DFT results

SrLaAuSe3 in Cmcm by r²SCAN+rVV10 shifted to the HSE06 gap -> refractive index at 589 nm (along a) 3.08, refractive index at 589 nm (along b) 3.01, refractive index at 589 nm (along c) 3.03
LaZnSi in I-4m2, (100) surface plane, 6.3 Å film by GGA-PBEsol -> work function 3.38 eV
Ag2CuSb in P4/mmm by r²SCAN -> interband ε2 (0.5 eV) 48, interband ε2 (0.75 eV) 11, interband ε2 (1 eV) 4.9, interband ε2 (1.25 eV) 4.3, interband ε2 (1.5 eV) 6.7, interband ε2 (2 eV) 16
AuCaBi in F-43m by rev-vdW-DF2 -> energy of formation -0.73 eV/atom